DFT results

formula; symmetry; theory; calculated lowest direct bandgap [eV]
AlIn₂ScN₄; Pmm2, orthorhombic; DSH; 2.597
Cd₂Pb₂S₃Se; R3̄m, rhombohedral; WC; 0.803